Calculated properties

| crystal | symmetry | method | remark | total spin moment per formula unit [μB] |
|---|---|---|---|---|
| Sr<sub>4</sub>CaO<sub>5</sub> | I4/m, no. 87 | HSE06 | - | 0.00 |
| LiAgIn<sub>2</sub>Te<sub>4</sub> | Pc, no. 7 | r2SCAN | - | 0.00 |
| Fe<sub>3</sub>AlO<sub>6</sub> | Ia-3, no. 206 | r2SCAN+U | - | 0.00 |
| FeZnZr<sub>2</sub>O<sub>6</sub> | R3, no. 146 | PBEsol | another spin order may be lower | 4.0 |
| TiMnCo2 | P4/mmm | PBEsol | - | 4.83 |
| Na<sub>2</sub>BaO | I4/mmm, no. 139 | r2SCAN | - | 0.00 |
| BaCaRuO<sub>4</sub> | I4mm, no. 107 | HSE06 | another spin order may be lower | 2.00 |
| Li<sub>2</sub>Si<sub>3</sub>S | R3m, no. 160 | r2SCAN | - | 0.00 |
| NaMnVO<sub>4</sub> | Pnma, no. 62 | r2SCAN+U | - | 0.00 |
| K<sub>3</sub>MoO<sub>4</sub> | Pnma, no. 62 | r2SCAN+U | the magnetic order is undecided | 1.00 |
| Ge<sub>2</sub>MoO<sub>5</sub> | P2<sub>1</sub>/c, no. 14 | r2SCAN | - | 0.00 |
| TiRhCoGa | F-43m, no. 216 | r2SCAN | other calculations of this phase find no net moment | 1.00 |